First-principles data

orthorhombic K3NbMoO7 (Cmc21, orthorhombic) by r²SCAN -> unit cell volume (48 atoms) 690.2 Å³
tetragonal CaRhPdGe2 (I-4m2, tetragonal) by PET-OMat-S (machine-learned potential) -> unit cell volume (10 atoms) 187.0 Å³
Pb3Zn3Te5Se (Cm) by r2SCAN+rVV10 -> unit cell volume 794.8 Å³, number of atoms in the cell 24
monoclinic Ba2BiTaO6 (C2/m, monoclinic) by r2SCAN+rVV10 -> unit cell volume 312.8 Å³, number of formula units Z 2
trigonal LuBr2 (P-3m1, trigonal) by r2SCAN+rVV10 -> unit cell volume 80.91 Å³, number of atoms in the cell 3, volume per atom 26.97 Å³
CrHfC2 (R-3m) by SevenNet-0 (machine-learned potential) -> unit cell volume (hexagonal axes) 125.3 Å³, number of formula units Z 3
cubic NaKS (F-43m, cubic) by LDA -> unit cell volume (12 atoms) 320.9 Å³
tetragonal YFe2GeSi (I4mm, tetragonal) by HSE12s (remark: doubtful: the cell isn't fully relaxed) -> unit cell volume (Z = 2) 176.4 Å³
TaVMo (P3m1) by PBE -> unit cell volume 47.62 Å³, number of atoms in the cell 3
Ga2TeSe (P3m1) by PBE+D3(BJ) -> unit cell volume 217.2 Å³, number of formula units Z 2
tetragonal Pb2S (P4/nmm, tetragonal) by r2SCAN+rVV10 -> unit cell volume 1336 Å³, number of atoms in the cell 48, volume per atom 27.83 Å³
trigonal AlGaTeSe (P3m1, trigonal) by PET-OMat-S+D3(BJ) (machine-learned potential) -> unit cell volume 218.2 Å³, number of formula units Z 2